Calculated properties

1. ordered Hf0.5Zr0.5Se2 (C2/m): r²SCAN+rVV10 Vzz(Hf) -5.26 ×10²¹ V/m², Hf-site field-gradient asymmetry parameter 0.10, Hf quadrupolar coupling constant CQ (absolute value) 429 MHz, highest zero-field quadrupole resonance frequency of the Hf nuclei 91.8 MHz, Vzz(Zr) -1.99 ×10²¹ V/m², Zr-site field-gradient asymmetry parameter 0.08
2. Fd-3m Ge(110) on P-4m2 InGaP2(100) [zincblende (110)]: r²SCAN+rVV10 with HSE06 band edges (remark: not checked against measurements) ΔEv (Ge relative to InGaP2) 0.95 eV, ΔEc (Ge relative to InGaP2) -0.16 eV
3. Mn4Nb3Ti (P4/mmm): r2SCAN meta-GGA theoretical Eg 0.00 eV
4. Fe3Al (P63/mmc): r2SCAN meta-GGA per-atom electron population of the occupied Fe(3d) states 6.8, centroid of the occupied Fe 3d PDOS (EF = 0) -2.66 eV, per-atom electron population of the occupied Al(3p) states 2.7, centroid of the occupied Al 3p PDOS (EF = 0) -3.72 eV